First-principles data

| Formula | Symmetry | Method | Field gradient Vzz (Nb) [×10²¹ V/m²] | Field gradient Vzz (Fe) [×10²¹ V/m²] | Field gradient's asymmetry (Fe) | Field gradient Vzz (Ir) [×10²¹ V/m²] |
|---|---|---|---|---|---|---|
| NbFe₄Ir | F4̄3m | r2SCAN | 0.00 | -4.91 | 0.00 | 0.00 |